HSE06 hybrid DFT gives Sn(In) in melt-quenched amorphous InGaZnO (atomic ratio In:Ga:Zn:O = 14.3:14.3:14.3:57.1) (averaged over sites) (remark: this method missed its lab check; a learned potential made the glass; only 3 of 6 sites gave a value) a vertical CTL (0 → +1) vs. VBM of 1.66 eV and a vertical charge transition level below the CBM, charge 0 to +1 of 1.09 eV.
HSE06 hybrid DFT predicts that Fe on Hf's site in amorphous HfSiO4 (mean over sites) (remark: this method missed its lab check; a learned potential made the glass) has a vertical CTL (+1 → 0) vs. VBM of 3.61 eV, a vertical charge transition level below the CBM, charge +1 to 0 of 2.34 eV, a vertical CTL (0 → -1) vs. VBM of 3.11 eV, a vertical charge transition level below the CBM, charge 0 to -1 of 2.81 eV, a vertical CTL (-1 → -2) vs. VBM of 5.08 eV and a vertical charge transition level below the CBM, charge -1 to -2 of 0.86 eV.